According to r²SCAN+U+rVV10, monoclinic ordered VI1.5Br1.5 in Pm, no. 6 has a V 3d PDOS per atom integrated over occupied states of 3.5, a band center ε_3d − E_VBM of occupied V states of -1.87 eV, an I 5p PDOS per atom integrated over occupied states of 5.2, a band center ε_5p − E_VBM of occupied I states of -1.75 eV, a Br 4p PDOS per atom integrated over occupied states of 5.4 and a band center ε_4p − E_VBM of occupied Br states of -2.46 eV.